Computed values

| compound | symmetry | functional | remark | result |
|---|---|---|---|---|
| CaLa₄Si₃O₁₃ | P6₃, no. 173 | r²SCAN | - | conventional cell volume 576.2 Å³; number of atoms in the cell 42 |
| MnCo₇ | P6̄m2, no. 187 | r²SCAN | doubtful | conventional cell volume (Z = 1) 88.68 Å³; volume per atom 11.09 Å³ |
| Cd₃Ga₂Si₂As₂P₂S₄ | Pc, no. 7 | r²SCAN | - | conventional cell volume 686.1 Å³; number of formula units Z 2 |
| HfZrTi₆Pd₈In₄Sb₄ | C2, no. 5 | HSE06 | - | conventional cell volume 953.3 Å³; number of atoms in the cell 48; volume per atom 19.86 Å³ |
| In₂PbZnCl₆ | R3̄, no. 148 | r²SCAN | - | conventional cell volume (hexagonal axes) 847.7 Å³; number of atoms in the cell 30 |
| Pb₆ZnTe₇ | I4/mmm, no. 139 | HSE06 | - | conventional cell volume (Z = 2) 935.0 Å³ |
| Zn₄AsPN₆ | Cm, no. 8 | PET-OMAD-S (machine-learned potential) | - | conventional cell volume (Z = 2) 263.7 Å³; volume per atom 10.99 Å³ |
| Ba₂CoRuO₆ | P6₃mc, no. 186 | r²SCAN | - | conventional cell volume (20 atoms) 262.6 Å³; volume per atom 13.13 Å³ |
| SiC₂N₄ | Pn3̄m, no. 224 | PBEsol+D3(BJ) | - | conventional cell volume 295.5 Å³; number of atoms in the cell 14 |
| CsSbO₂ | C2/c, no. 15 | r²SCAN+rVV10 | - | conventional cell volume 369.1 Å³; number of atoms in the cell 16; volume per atom 23.07 Å³ |
| antifluorite Mg₂Pb | - | PBEsol | - | conventional cell volume (Z = 4) 318.3 Å³ |
| GaB₄As₅ | I4̄m2, no. 119 | r²SCAN+rVV10 | - | conventional cell volume (20 atoms) 303.6 Å³; volume per atom 15.18 Å³ |